Computed values

* CuNi7 in Fm-3m, cubic: r²SCAN formation energy 0.0 eV/atom